DFT results

Q: What does WC give for rock-salt YS?
A: The volume of the unit cell (Z = 4) is 162.6 Å³.

Task: estimate the PET-MAD-S 1.6 (machine-learned potential) result for Ag1 Au2 Zn1 in P4mm (remark: doubtful: it relaxed to a cell whose proportions differ from the given one's by over 8%).
Answer: unit cell volume (Z = 1) 66.49 Å³

Q: What does DFT (PBE) give for O1 Ti1 in P-62m?
A: The unit cell volume (Z = 3) is 62.86 Å³.

Task: estimate the DFT (PBEsol) result for Al1 Ca1 Cu1 S3 in Cmcm.
Answer: unit cell volume (Z = 4) 412.7 Å³

Task: estimate the DFT (PBEsol) result for Hf2 O8 Sn1 Zr1 in Pmm2.
Answer: cell volume 133.8 Å³ and number of formula units Z 1

Q: What does r2SCAN+rVV10 give for Ba1 Cl6 K1 Tl1 in P-31c?
A: The unit cell volume is 583.2 Å³ and the number of atoms in the cell is 18.

Q: What does r2SCAN meta-GGA give for Bi1 Ir1 S1 in Pca21?
A: The cell volume V (Z = 4) is 237.5 Å³.

Q: What does r2SCAN+rVV10 give for Pb2 S1 Se1 in I41/amd?
A: The unit-cell volume is 441.8 Å³, the number of formula units Z is 4 and the volume per atom is 27.61 Å³.